Simulation summary

crystal, symmetry, method, remark, result
orthorhombic Ge2SnC2, Imm2, rev-vdW-DF2, -, unit-cell volume (Z = 4) 334.1 Å³
monoclinic Ca4IBr7, Cm, DFT-PBEsol, -, unit-cell volume (24 atoms) 789.7 Å³; volume per atom 32.90 Å³
NaTaNi2Sb2, I-42d, DFT-r2SCAN, -, unit-cell volume (24 atoms) 439.4 Å³
rhombohedral Si4BC4P, R3m, DFT-r2SCAN, -, unit-cell volume (hexagonal axes) 318.0 Å³; number of atoms in the cell 30
HgZn5Se6, Pm, DFT-r2SCAN, -, unit-cell volume (12 atoms) 285.3 Å³; volume per atom 23.77 Å³
tetragonal Cu2CdI4, I-42m, DFT (LDA), -, unit-cell volume 421.7 Å³; number of formula units Z 2; volume per atom 30.12 Å³
cubic HgTe, F-43m, revPBE+D3(BJ), -, unit-cell volume 280.1 Å³; number of formula units Z 4
hexagonal SnAg3, P63/mmc, DFT-r2SCAN, -, unit-cell volume 151.0 Å³; number of atoms in the cell 8
orthorhombic NbZr5, Pmmm, DFT-PBE, -, unit-cell volume (Z = 1) 132.9 Å³
hexagonal Ga2Ni3Ge, P-6m2, DFT-r2SCAN, -, unit-cell volume 82.98 Å³; number of atoms in the cell 6; volume per atom 13.83 Å³
monoclinic Zr4Hf2B3C, C2, r2SCAN+SOC, -, unit-cell volume (Z = 2) 330.8 Å³
orthorhombic InBa2SbSe5, Cmc21, DFT-r2SCAN, -, unit-cell volume (Z = 4) 1102 Å³
monoclinic HgSnTeSe, Cm, DFT (LDA), -, unit-cell volume 488.9 Å³; number of atoms in the cell 16
Ca8BiSb3O2, Amm2, DFT-r2SCAN, -, unit-cell volume 726.2 Å³; number of formula units Z 2
half-Heusler ZnLiP, -, DFT-PBEsol, -, unit-cell volume (12 atoms) 181.7 Å³
fluorite-type PbF2, -, DFT (LDA), -, unit-cell volume (Z = 4) 192.7 Å³
Cs2Th2Se5, Cmc21, r2SCAN+rVV10, -, unit-cell volume 1327 Å³; number of atoms in the cell 36
rhombohedral Zn4MnSe5, R3m, DFT-PBE, -, "unit-cell volume (hexagonal axes, Z = 3) 719.5 Å³; volume per atom 23.98 Å³"
tetragonal AlPO4, P42/m, DFT-r2SCAN, -, unit-cell volume 190.1 Å³; number of atoms in the cell 12
rock-salt EuTe, Fm-3m, "r2SCAN+rVV10, at 300 K with vibrations", -, unit-cell volume (8 atoms) 279.4 Å³
rhombohedral SbTlF6, R-3, DFT-r2SCAN, doubtful: two programs disagree under PBEsol, unit-cell volume (hexagonal axes) 427.5 Å³; number of formula units Z 3
monoclinic LiGdMg2B8F32, C2/m, r2SCAN+rVV10, -, unit-cell volume 990.0 Å³; number of formula units Z 2
orthorhombic Ho3AsSeS, Imm2, r2SCAN+rVV10, -, unit-cell volume 267.8 Å³; number of formula units Z 2; volume per atom 22.32 Å³
monoclinic Al5InP2As4, Cm, DFT-PBEsol, -, unit-cell volume 548.4 Å³; number of atoms in the cell 24